Task: estimate the band alignment (HSE06, as a correction to r2SCAN+rVV10) result for the (10-14) face of geikielite (MgTiO3) (R-3, no. 148) (remark: about 1.6 eV less on a face of like energy).
Answer: lowest energy barrier for charge injection from rutile-phase TiO2 with the HSE06 hybrid functional 0.11 eV and VBO relative to rutile TiO2 (HSE06, positive for a VBM below that of the rutile) 0.11 eV